DFT results

According to r2SCAN, YCu8Zn4 (space group I4/mmm, tetragonal) has an electronic DOS at the Fermi energy of 0.33 per eV per atom.

At the r²SCAN+rVV10 level, tetragonal W5Si3 (110) on trigonal GaPO4 (10-12) shows a shortest nearest-neighbour distance across the interface of 2.01 Å and an interfacial dipole energy of -2.19 eV.

According to r2SCAN, a disordered solid solution of BAs0.754P0.246 (space group F-43m, cubic) has a ΔH_f of -0.19 eV per atom.

According to r2SCAN, RhZnSn4 (space group I4/mcm, tetragonal) has a reflectivity at 450 nm of 63 %, a reflectivity at 550 nm of 67 %, a reflectivity at 633 nm of 64 % and a reflectivity at 650 nm of 64 %.